First-principles data

| crystal | functional | remark | static dielectric constant |
|---|---|---|---|
| a-HfO2–SiO2–Al2O3 (77.1 mol% HfO2, 18.8 mol% SiO2, 4.2 mol% Al2O3) | DFT (r2SCAN) | a learned potential made the glass | 13.294 |
| amorphous Si57P27Ti16 oxide | DFT (r2SCAN) | a learned potential made the glass | 4.915 |
| a-Si0.8La0.2O0.55N0.9 | DFT (r2SCAN) | a learned potential made the glass | 11.980 |
| a-SnO2–Al2O3–Ga2O3 (83.7 mol% SnO2, 11 mol% Al2O3, 5.2 mol% Ga2O3) | DFT (r2SCAN) | a learned potential made the glass | 13.930 |
| a-SiO2–MgO–SrO (53 mol% SiO2, 31 mol% MgO, 16 mol% SrO) | DFT (r2SCAN) | a learned potential made the glass | 7.139 |
| a-Ga2O3-In2O3-ZnO (molar ratio 31.2:25:43.8) | DFT (r2SCAN) | a learned potential made the glass | 13.417 |
| a-Nb2O5–ZrO2–TiO2–HfO2 (40.8 mol% Nb2O5, 42.3 mol% ZrO2, 9.9 mol% TiO2, 7 mol% HfO2) | DFT (r2SCAN) | a learned potential made the glass | 23.993 |
| a-Al0.54Hf0.46O1.15N0.38 | DFT (r2SCAN) | a learned potential made the glass | 14.6 |